First-principles data

Calculations on antifluorite lithium oxide with PBEsol yield a unit cell volume of 96.42 Å³ and a number of formula units Z of 4.

Calculations on 2H-gallium phosphide with HSE06 yield a unit-cell volume (4 atoms) of 81.33 Å³.

Calculations on OSi<sub>2</sub>Ti<sub>3</sub> in C2/m with PBEsol yield a unit cell volume (Z = 4) of 323.8 Å³.

Calculations on zinc-blende gallium nitride with SevenNet-0+D3(BJ) (machine-learned potential) yield a unit cell volume (Z = 4) of 92.15 Å³.

Calculations on iron(III) selenide in Cc with r2SCAN yield a unit-cell volume of 488.0 Å³ and a number of formula units Z of 4.

With r2SCAN+rVV10, we obtain for Zr2Te4O11Cl2 in P-1 a unit cell volume (38 atoms) of 638.0 Å³.

With PBEsol, we obtain for BiLa<sub>2</sub>O<sub>4</sub>Te<sub>2</sub>Y in Amm2 a unit cell volume of 407.9 Å³ and a number of formula units Z of 2.

Calculations on O<sub>4</sub>OsRb<sub>2</sub> in I-42m with PBEsol0 yield a conventional cell volume (14 atoms) of 344.0 Å³.

Calculations on BaLiSb in Pnma with PBE yield a unit cell volume (Z = 4) of 371.6 Å³.

Calculations on Ga<sub>3</sub>N<sub>7</sub>Sc<sub>4</sub> in R3m with r2SCAN yield a conventional cell volume (hexagonal axes) of 441.8 Å³ and a number of atoms in the cell of 42.

Calculations on C<sub>3</sub>Ge<sub>4</sub>Si<sub>7</sub> in R3m with PBE yield a cell volume (hexagonal axes) of 691.8 Å³ and a number of atoms in the cell of 42.

Calculations on Sn2CdS2Se in P3m1 with r2SCAN yield a conventional cell volume (Z = 1) of 145.0 Å³ and a volume per atom of 24.17 Å³.